DFT results

CeBaLiS₃ in Cmcm by r²SCAN+rVV10 => cell volume V 602.2 Å³, number of formula units Z 4
ZnBeS₂ in Cm by HSE06 => volume of the unit cell 136.6 Å³, number of atoms in the cell 8
Ga6PAs2Sb3 in Cm by PBEsol => unit cell volume (Z = 2) 600.2 Å³
Ti₃Si₅O₁₆ in P1 by r²SCANh => cell volume V 841.0 Å³, number of atoms in the cell 72
Li₄PdYb in F4̄3m by HSE06 => unit cell volume 457.1 Å³, number of atoms in the cell 24
YTi2Rh3 in P4/mmm by PBEsol => volume of the conventional unit cell (6 atoms) 96.54 Å³, volume per atom 16.09 Å³
AgIr₈ in I4/mmm by GFN1-xTB (tight binding) => unit cell volume 284.7 Å³, number of formula units Z 2
HgTi2O5 in P-1 by r²SCANh => conventional cell volume 153.3 Å³, number of formula units Z 1
NbRh₃LiO₈ in R3̄m by r2SCAN => conventional cell volume (hexagonal axes) 457.5 Å³, number of atoms in the cell 39
MoTa₅ in Cmmm by PET-MAD-S 1.6 (machine-learned potential) => unit cell volume 212.7 Å³, number of formula units Z 2
half-Heusler BiNiLu in F4̄3m by PET-OMat-S (machine-learned potential) => cell volume V 262.0 Å³, number of formula units Z 4, volume per atom 21.83 Å³
PtRh₆Ba₃B₂ in R3̄m by r2SCAN => volume of the conventional unit cell (hexagonal axes, Z = 3) 634.0 Å³
Si₂GeSn in R3m by GFN1-xTB (tight binding) => unit cell volume (hexagonal axes) 294.9 Å³, number of formula units Z 3
AlOBr in Pmmn by PBEsol+D3(BJ) => unit cell volume (6 atoms) 95.61 Å³
2H-WSSe by PBE+D3(BJ) => volume of the conventional unit cell 111.4 Å³, number of atoms in the cell 6
WNiSb₂ in P6₃/mmc by r²SCAN+rVV10 => conventional cell volume 148.2 Å³, number of atoms in the cell 8